First-principles data

monoclinic Ti2TaW2Mo4 (space group C2/m) | r2SCAN | occupation n_3d per Ti atom 2.8 | occupied Ti 3d band center relative to the Fermi level -1.48 eV | occupation n_5d per Ta atom 4.0 | occupied Ta 5d band center relative to the Fermi level -2.25 eV | occupation n_5d per W atom 5.0 | occupied W 5d band center relative to the Fermi level -2.30 eV
monoclinic MnScInSe3 (space group P2_1/m) | r²SCAN+rVV10 | effective hole mass mh along the reciprocal axis a* 0.72 mₑ | hole mass along the b-axis 1.0 mₑ | hole effective mass along c 2.0 mₑ
rhombohedral NpBr2F (space group R3m) | r²SCAN+rVV10 | on-site magnetic moment m_Np 3.49 Bohr magnetons
monoclinic CuF2 | GW (G₀W₀@r²SCAN) | QP weight at the VBM 0.64 | quasi-particle pole strength at the conduction band bottom 0.62
trigonal CaVAsO6 (space group P-31c) | r2SCAN | occupation n_3d per V atom 2.8 | centroid of the occupied V 3d PDOS (E_VBM = 0) -3.15 eV | occupation n_4s per As atom 0.6 | centroid of the occupied As 4s PDOS (E_VBM = 0) -8.52 eV | occupation n_4p per As atom 1.1 | centroid of the occupied As 4p PDOS (E_VBM = 0) -5.02 eV
Cs5Nb2S4Cl9 (space group Immm), electrons | r²SCAN+SOC (remark: The electrons are so heavy that they may hop rather than move in bands, which the calculation assumes) | Seebeck coefficient S at T = 900 K and doping concentration 1e+18 cm⁻³ -739 uV/K | Seebeck coefficient S at T = 900 K and doping concentration 1e+19 cm⁻³ -540 uV/K | Seebeck coefficient S at T = 900 K and doping concentration 1e+20 cm⁻³ -340 uV/K | Seebeck coefficient S at T = 900 K and doping concentration 1e+21 cm⁻³ -125 uV/K
C13H13ClN2O3 (space group P21) | r²SCAN+rVV10 | distance between the nearest hydrogen and oxygen atoms 1.01 Å | distance between the nearest hydrogen and nitrogen atoms 1.02 Å | distance between the nearest carbon and hydrogen atoms 1.08 Å | distance between the nearest carbon and oxygen atoms 1.25 Å | distance between the nearest carbon and nitrogen atoms 1.33 Å | minimum C–C interatomic distance 1.37 Å
Cs4Na2BiP (space group P-6m2) | r²SCAN+rVV10 shifted to the HSE06 gap | index of refraction at 589 nm for light polarized perpendicular to the c-axis 3.06 | refractive index n in the crystallographic c direction at λ = 589 nm 3.28